Computed values

Within HSE, a Ti dopant on a La site (Ti$_{La}$) in hexagonal lanthanum sesquioxide is found to have a transition level ε(1+/0) measured from the VBM of 3.97 eV, a transition level ε(1+/0) measured down from the CBM of 1.31 eV, a transition level ε(0/1−) measured from the VBM of 4.74 eV, a transition level ε(0/1−) measured down from the CBM of 0.54 eV, a transition level ε(1−/2−) measured from the VBM of 4.84 eV and a transition level ε(1−/2−) measured down from the CBM of 0.44 eV.

N on O's site in NaZnPO4 in P21/c (site 4e at 0.31 0.64 0.09) was studied in r²SCAN with HSE06 band edges, where its transition level ε(0/1−) measured from the VBM equals 2.97 eV and its transition level ε(0/1−) measured down from the CBM equals 2.90 eV.

Within HSE, a N-on-F antisite defect (N$_{F}$) in L-Mg$_2$NF is found to have a transition level ε(1+/0) measured from the VBM of 0.28 eV, a transition level ε(1+/0) measured down from the CBM of 3.32 eV, a transition level ε(0/1−) measured from the VBM of 0.99 eV, a transition level ε(0/1−) measured down from the CBM of 2.61 eV, a transition level ε(1−/2−) measured from the VBM of 1.96 eV and a transition level ε(1−/2−) measured down from the CBM of 1.64 eV.

Within r²SCAN+rVV10 with HSE06 band edges, a Br dopant on a Te site (Br$_{Te}$) in Al$_2$Te$_5$ in C2/m (site 4i at 0.41 0 0.12) (remark: further charges may be stable) is found to have a transition level ε(1+/1−) measured from the VBM of 1.03 eV and a transition level ε(1+/1−) measured down from the CBM of 0.40 eV.

A Mg dopant on an In site (Mg$_{In}$) in CuAu-I ordered In$_{0.5}$Ga$_{0.5}$As in P-4m2 was studied in r²SCAN+rVV10 with HSE06 band edges, where its transition level ε(0/1−) measured from the VBM equals 0.02 eV and its transition level ε(0/1−) measured down from the CBM equals 0.68 eV.

A Si–H defect pair (Si$_{Al}$–H$_{i}$) in theta-aluminum(III) oxide in C2/m was studied in HSE, where its transition level ε(2+/0) measured from the VBM equals 3.60 eV and its transition level ε(2+/0) measured down from the CBM equals 2.97 eV.

Interstitial Se in SiSe2 in P21/c was studied in HSE, where its transition level ε(1−/2−) measured from the VBM equals 2.87 eV and its transition level ε(1−/2−) measured down from the CBM equals 0.22 eV.

Within HSE, a Tm dopant on a Mg site (Tm$_{Mg}$) in Mg$_3$SeS$_2$ in Immm (site 4i at 0 0 0.33) (remark: further charges may be stable; 4f levels left out) is found to have a transition level ε(1+/0) measured from the VBM of 3.20 eV and a transition level ε(1+/0) measured down from the CBM of 0.02 eV.

Within HSE, a C dopant on an O site (C$_{O}$) in strontium metagermanate in P-1 (site 2i at 0.31 0.63 0.67) (remark: further charges may be stable) is found to have a transition level ε(1−/2−) measured from the VBM of 3.66 eV and a transition level ε(1−/2−) measured down from the CBM of 1.59 eV.

Within HSE, a N dopant on a C site (N$_{C}$) in 8H-carborundum in P6$_3$mc (site 2b at 1/3 2/3 0.84) (remark: further charges may be stable) is found to have a transition level ε(1+/0) measured from the VBM of 2.60 eV and a transition level ε(1+/0) measured down from the CBM of 0.05 eV. As measured, SiC (4H, P63mc) has a defect level below the conduction band of 0.047 eV (single crystal, for N, donor, hexagonal site, Nd = 1.2e17 cm-3, photoconductivity) and a defect level below the conduction band of 0.052 eV (for N, donor).

A Ta dopant on a Zr site (Ta$_{Zr}$) in 1T-zirconium disulphide was studied in HSE, where its transition level ε(1+/0) measured from the VBM equals 1.41 eV and its transition level ε(1+/0) measured down from the CBM equals 0.31 eV.

As on Se's site in K4GeSe4 in P-43n (site 24i at 0.1 0.35 0.61) was studied in r²SCAN+rVV10 with HSE06 band edges, where its transition level ε(2+/1+) measured from the VBM equals 0.04 eV, its transition level ε(2+/1+) measured down from the CBM equals 3.19 eV, its transition level ε(1+/0) measured from the VBM equals 0.94 eV, its transition level ε(1+/0) measured down from the CBM equals 2.30 eV, its transition level ε(0/1−) measured from the VBM equals 1.96 eV and its transition level ε(0/1−) measured down from the CBM equals 1.28 eV.

A Mo-site vacancy (V$_{Mo}$) in double perovskite strontium magnesium molybdenum oxide in I4/m was studied in r²SCAN with HSE06 band edges (remark: further charges may be stable), where its transition level ε(4+/3+) measured from the VBM equals 0.55 eV, its transition level ε(4+/3+) measured down from the CBM equals 2.99 eV, its transition level ε(3+/2+) measured from the VBM equals 1.05 eV, its transition level ε(3+/2+) measured down from the CBM equals 2.49 eV, its transition level ε(2+/2−) measured from the VBM equals 2.07 eV and its transition level ε(2+/2−) measured down from the CBM equals 1.47 eV.

Within r²SCAN, a N–N defect pair (N$_{P}$–N$_{P}$) in zinc-blende gallium monophosphide is found to have a transition level ε(0/1−) measured from the VBM of 1.74 eV.

A Li dopant on a Sr site (Li$_{Sr}$) in double perovskite Sr$_2$YSbO$_6$ was studied in HSE (remark: further charges may be stable), where its transition level ε(1+/1−) measured from the VBM equals 0.68 eV and its transition level ε(1+/1−) measured down from the CBM equals 5.09 eV.

Within DD-RSH-CAM, an O-site vacancy (V$_{O}$) in hafnium oxysulfide in P2$_1$3 (remark: further charges may be stable) is found to have a transition level ε(2+/1+) measured from the VBM of 2.15 eV, a transition level ε(2+/1+) measured down from the CBM of 2.21 eV, a transition level ε(1+/0) measured from the VBM of 2.63 eV and a transition level ε(1+/0) measured down from the CBM of 1.73 eV.

An Al dopant on a Mg site (Al$_{Mg}$) in CuMgVO$_4$ in Cmcm was studied in HSE (remark: further charges may be stable), where its transition level ε(1+/0) measured from the VBM equals 1.60 eV and its transition level ε(1+/0) measured down from the CBM equals 1.04 eV.

An Al-site vacancy (V$_{Al}$) in dialuminum triselenide in Cc (site 4a at 0.16 0.4 0.49) was studied in HSE, where its transition level ε(2+/1+) measured from the VBM equals 0.03 eV, its transition level ε(2+/1+) measured down from the CBM equals 2.87 eV, its transition level ε(1+/1−) measured from the VBM equals 0.38 eV, its transition level ε(1+/1−) measured down from the CBM equals 2.51 eV, its transition level ε(1−/3−) measured from the VBM equals 1.37 eV and its transition level ε(1−/3−) measured down from the CBM equals 1.52 eV.

Within r²SCAN+rVV10 with HSE06 band edges, a Sr-on-Sb antisite defect (Sr$_{Sb}$) in SrSbS$_2$F in P-1 (site 2i at 0.27 0.6 0.63) is found to have a transition level ε(1+/1−) measured from the VBM of 1.26 eV and a transition level ε(1+/1−) measured down from the CBM of 0.80 eV.

Within HSE, a S dopant on an O site (S$_{O}$) in SrTe$_3$O$_8$ in P4$_2$/m (site 8k at 0.19 0.59 0.19) is found to have a transition level ε(4+/0) measured from the VBM of 1.13 eV and a transition level ε(4+/0) measured down from the CBM of 2.59 eV.

An Al dopant on a Ge site (Al$_{Ge}$) in Ag$_2$GeS$_3$ in Cmc2$_1$ was studied in r²SCAN with HSE06 band edges, where its transition level ε(1+/0) measured from the VBM equals 0.06 eV, its transition level ε(1+/0) measured down from the CBM equals 1.58 eV, its transition level ε(0/1−) measured from the VBM equals 0.12 eV and its transition level ε(0/1−) measured down from the CBM equals 1.52 eV.

Within r²SCAN with HSE06 band edges, a Ho dopant on an Y site (Ho$_{Y}$) in spinel Y$_2$MgS$_4$ (remark: 4f levels left out) is found to have a transition level ε(1+/0) measured from the VBM of 0.03 eV and a transition level ε(1+/0) measured down from the CBM of 2.75 eV.

Within r²SCAN+rVV10 with HSE06 band edges, a F dopant on a S site (F$_{S}$) in Ga$_2$TeS$_4$ in I4/m (remark: further charges may be stable) is found to have a transition level ε(1+/1−) measured from the VBM of 1.28 eV and a transition level ε(1+/1−) measured down from the CBM of 1.31 eV.

Within r²SCAN, a C–H defect pair (C$_{O}$–H$_{i}$) in bixbyite diindium trioxide (remark: the host may rearrange around C_O–H_i(+5); C_O–H_i(+5) may not be converged; the host may rearrange around C_O–H_i(+3)) is found to have a transition level ε(5+/3+) measured from the VBM of 0.90 eV.